DFT results

r2SCAN+rVV10 run on Ba1 Ni1 Sr1 [C2/m] finished: N(E_F) = 0.64 per eV per atom
the Bethe-Salpeter equation for an X-ray absorption spectrum (on r2SCAN's bands) run on Ba1 Bi1 Ce1 O6 Sr1 [P1̄] (remark: at one of O's 6 sites) finished: σ_abs at the first O K-edge XAS peak (BSE) = 1.53 Mb
a learned potential run on amorphous Ge26Sb6Se68 finished: ρ = 4.115 g/cm³, number density (ρ_N) = 31.018 atoms/nm³
DFT-r2SCAN run on NiPd3Si4 [P21/m] finished: stiffness coefficient c11 = 264 GPa, stiffness coefficient c12 = 138 GPa, stiffness coefficient c13 = 109 GPa, stiffness coefficient c22 = 197 GPa, stiffness coefficient c23 = 151 GPa, stiffness coefficient c33 = 251 GPa